Simulation summary

GGA-PBE run on B5C3Sc4 [#25] finished: ρ = 4.06 g/cm3, energy of cohesion = 6.62 eV/atom, N(EF) = 0.15 per eV per atom
r²SCAN run on CuInMgPd [#216] finished: ρ = 7.93 g/cm3, energy of cohesion = 3.43 eV/atom, N(EF) = 0.29 per eV per atom